## CaHgF5 [C2/c]
r2SCAN meta-GGA results
maximum local spin magnetic moment μ_spin within a sphere: 0.33 μ_B
stabilization energy of the best altermagnetic state over the best competing magnetic state: -8.4 meV per magnetic atom

## Gd3TaO7 [Pnma]
r2SCAN meta-GGA results
maximum local spin magnetic moment μ_spin within a sphere: 6.88 μ_B
mean spin-splitting energy over the uppermost 1 eV of the occupied bands: 0.011 eV
average spin splitting within 1 eV above the conduction band minimum: 0.005 eV
stabilization energy of the best altermagnetic state over the best competing magnetic state: -0.2 meV per magnetic atom